DFT results

When cubic LaYOs4 [F-43m, #216] is calculated with DFT-PBEsol, the unit cell volume is 437.0 Å³, the number of atoms in the cell is 24 and the volume per atom is 18.21 Å³.

When rhombohedral BaSrTi2O6 [R3m, #160] is calculated with MACE-MPA-0 (machine-learned potential), the volume of the unit cell (hexagonal axes, 30 atoms) is 387.8 Å³ and the volume per atom is 12.93 Å³.

We ran SevenNet-l3i5 (machine-learned potential) on Cu3FeS4 [P-43m] and found that its unit cell volume (Z = 1) is 153.6 Å³.

We ran DFT-PBEsol on cubic LaPtCdCu [F-43m, #216] and found that its unit cell volume is 322.4 Å³ and its number of atoms in the cell is 16.

When monoclinic Na2CaNpSe4 [P2/m, #10] is calculated with r²SCAN+rVV10, the conventional cell volume is 205.7 Å³ and the number of atoms in the cell is 8.

When orthorhombic LaTh2 [Immm, #71] is calculated with DFT-r2SCAN, the conventional cell volume is 198.3 Å³ and the number of atoms in the cell is 6.

We ran MACE-MPA-0 (machine-learned potential) on tetragonal LiAgGa2Se4 [I-4, #82] and found that its unit cell volume (Z = 2) is 400.2 Å³ and its volume per atom is 25.01 Å³.

When rhombohedral InMnH3 [R3m, #160] is calculated with DFT-PBEsol, the volume of the unit cell (hexagonal axes) is 120.0 Å³ and the number of atoms in the cell is 15.

When rhombohedral Pt6Ga8Si [R-3, #148] is calculated with DFT-PBEsol, the conventional cell volume (hexagonal axes, Z = 3) is 726.9 Å³.

We ran r²SCAN+rVV10 on cubic Ca3PCl3 and found that its unit-cell volume (7 atoms) is 180.8 Å³.

We ran DFT-r2SCAN on CsRbMgFeF6 [I-4m2] and found that its unit cell volume is 291.2 Å³ and its number of formula units Z is 2.

We ran r²SCAN+rVV10 on rhombohedral PbGe2Si2 [R3m, #160] and found that its cell volume V (hexagonal axes, Z = 6) is 737.5 Å³.

We ran r²SCANh on orthorhombic Si3C3H4 [Imm2, #44] and found that its unit cell volume (Z = 6) is 651.6 Å³ and its volume per atom is 10.86 Å³.

We ran r²SCAN+rVV10 on orthorhombic Sc3Se2S [Immm, #71] and found that its conventional cell volume is 231.7 Å³ and its number of formula units Z is 2.

When monoclinic Ru3AuAlB7 [Pm, #6] is calculated with DFT-PBEsol, the volume of the conventional unit cell is 121.1 Å³, the number of formula units Z is 1 and the volume per atom is 10.09 Å³.

When AuInTe2 [I-42d] is calculated with DFT-PBEsol, the cell volume V is 521.9 Å³ and the number of atoms in the cell is 16.

We ran r²SCAN+U+rVV10 on VSbO4Se [P2] and found that its cell volume is 1016 Å³ and its number of atoms in the cell is 70.

When B20 RuGe [P2_13, #198] is calculated with DFT-PBEsol, the volume of the conventional unit cell is 112.5 Å³, the number of formula units Z is 4 and the volume per atom is 14.07 Å³.

When tetragonal Zn2SnSiAs4 [I-42m, #121] is calculated with PET-MAD-S 1.6 (machine-learned potential), the cell volume is 372.5 Å³, the number of formula units Z is 2 and the volume per atom is 23.28 Å³.

We ran MACE-MPA-0 (machine-learned potential) on Cu2BiScSe4 [I-42m] and found that its unit-cell volume is 424.8 Å³ and its number of formula units Z is 2.

When tetragonal BaSrNi4V4O16 [I-4c2, #120] is calculated with r²SCAN+U, the cell volume is 1254 Å³, the number of formula units Z is 4 and the volume per atom is 12.06 Å³.

When hexagonal TbNiGeH2 [P6_3/mmc, #194] is calculated with DFT-r2SCAN, the unit cell volume (10 atoms) is 116.1 Å³.

When monoclinic ZrSnPtS6 [Cm, #8] is calculated with rev-vdW-DF2, the unit cell volume is 381.1 Å³ and the number of atoms in the cell is 18.

We ran PBE+D3(BJ) on 3R-NbS2 and found that its volume of the unit cell (hexagonal axes) is 166.6 Å³, its number of formula units Z is 3 and its volume per atom is 18.51 Å³.